Calculated properties

r²SCAN gives ScMn5Ga7 [No. 44] a bulk modulus B0 of 78 GPa.
GAM predicts that Fe2Pd3Ni3 [No. 47] has a net magnetization of 1.2 Bohr magnetons per atom.
r2SCAN+rVV10 gives the 119Sn Mössbauer spectrum of C32H16Cl2N8Sn [P-1] a Sn IS vs. CaSnO3 or SnO2 of 0.25 mm/s, a quadrupolar splitting for Sn of -1.18 mm/s, a principal EFG component Vzz at the Sn site of 14.2 ×10²¹ V/m² and an electric field gradient asymmetry η at the tin nucleus of 0.13.
HSE gives ordered Sn0.25Ge0.75S [No. 166] (remark: doubtful: it includes the strain energy of another functional's geometry) a formation enthalpy of -0.1 eV atom⁻¹.
r2SCAN+SOC predicts that Mg6SnSiNF [No. 216] has a volume per atom of 16 A^3/atom.
r2SCAN+rVV10 with HSE06 band edges predicts that a substitutional Li impurity at the Mg site (LiMg) in ordered Mg0.25Cd0.75Se [No. 215] (remark: further charges may be stable) has an unpaired-electron count n_unp at a net charge of 0 of 1 and an unpaired-electron count n_unp at a net charge of -1 of 0.00.
DFT-LDA predicts that Lu2Si2S7 [No. 12] has a computed band gap Eg of 1.4 eV.
r²SCAN gives Hf4CoN2 [No. 63] a volume per atom of 14 A^3/atom.
r²SCAN predicts that Hf2PtGa2 [No. 127] has a principal EFG component Vzz at the Hf site of -15.2 ×10²¹ V/m², an electric field gradient asymmetry η at the hafnium nucleus of 0.32, an unsigned quadrupole coupling constant (QCC) of Hf of 1236 MHz, a maximum hafnium nuclear quadrupole resonance (NQR) frequency of 262 MHz, a principal EFG component Vzz at the Ga site of -2.98 ×10²¹ V/m² and an electric field gradient asymmetry η at the gallium nucleus of 0.94.
r²SCAN gives cubic ZnIn2S4 [Fd-3m] (at 600 K) a cubic-to-harmonic force ratio in percent at classical thermal displacements of 26, a percentage contribution of four-phonon processes to the scattering of heat-carrying phonons of 16 and a percentage of κ_lat carried by phonon coherences of 12.
r²SCAN gives Sr3CaHf4O12 [No. 6] a formation enthalpy of -3.6 eV atom⁻¹.
r²SCAN predicts that Hf3MnAl3Si2 [No. 189] has a n(Hf 5d) per atom summed over filled states of 3.2, a mean energy of the filled hafnium 5d states measured from the Fermi level of -2.87 eV, a n(Mn 3d) per atom summed over filled states of 6.1, a mean energy of the filled manganese 3d states measured from the Fermi level of -1.90 eV, a n(Al 3p) per atom summed over filled states of 2.3 and a mean energy of the filled aluminum 3p states measured from the Fermi level of -4.19 eV.
r²SCAN gives a-Ge47Te22Se31 (remark: a learned potential made the glass) an ε(0) of 25.994.
r²SCAN gives ScNbCo2Bi2 [No. 31] (absolute temperature 300 K) a phononic part of the thermal conductivity of 11 W/mK, an isotope-pure lattice thermal conductivity (LTC) of 11 W/mK, a lattice thermal conductivity of a polycrystal with 100 nm grains of 6.3 W/mK, a lattice contribution to the thermal diffusivity of 5.4 mm²/s, a ρc_v of 2.05 MJ/(m³ K) and a heat-capacity-weighted anharmonic linewidth-to-frequency ratio in percent of 0.53.
r²SCAN gives La2YGa4 [No. 71] an ωp of 2.69 eV, an rms Fermi velocity ⟨v_F²⟩^(1/2) of 3.10 ×10⁵ m/s, a ρ0λ product of 22.9 ×10⁻¹⁶ Ω m², a smallest principal plasma frequency of 1.64 eV, a maximum plasma frequency of 3.46 eV and a ρλ product along the best axis of 14.4 ×10⁻¹⁶ Ω m².
HSE06 + SOC gives the In0.4375Al0.5625As0.8125P0.1875/InP heterojunction, coherently strained to (001)-oriented InP an electron barrier from In0.4375Al0.5625As0.8125P0.1875 into InP of -0.374 eV, a hole barrier from In0.4375Al0.5625As0.8125P0.1875 into InP of 0.130 eV, a computed bandgap of In0.4375Al0.5625As0.8125P0.1875 of 1.63 eV and a computed bandgap of InP of 1.38 eV.